DFT results

r2SCAN, averaged at 300 K run on ordered Mg0.5Cd0.5O (Fd-3m) finished: mean hole effective mass mh* = 2.18 m_e